{"compound": "CaMg3Sn2", "space_group": "C2/m", "method": "r²SCAN", "states at the Fermi level [per eV per atom]": 0.27}
{"compound": "Ca3Pd5Zn2", "space_group": "P4/mbm", "method": "r²SCAN", "states at the Fermi level [per eV per atom]": 0.40}
{"compound": "YCo3B2", "space_group": "P6/mmm", "method": "r²SCAN", "states at the Fermi level [per eV per atom]": 0.32}
{"compound": "Y2Ni3RuP4", "space_group": "P-4m2", "method": "r²SCAN", "states at the Fermi level [per eV per atom]": 0.22}
{"compound": "TlNi2S2", "space_group": "I4/mmm", "method": "r²SCAN", "states at the Fermi level [per eV per atom]": 0.66}
{"compound": "Hf4AgN2", "space_group": "Cmcm", "method": "r²SCAN", "states at the Fermi level [per eV per atom]": 0.31}
{"compound": "Zr4SiTe2", "space_group": "I4/mcm", "method": "r²SCAN", "states at the Fermi level [per eV per atom]": 0.61}
{"compound": "IrBi4", "space_group": "I4_1/a", "method": "r²SCAN+rVV10", "states at the Fermi level [per eV per atom]": 0.37}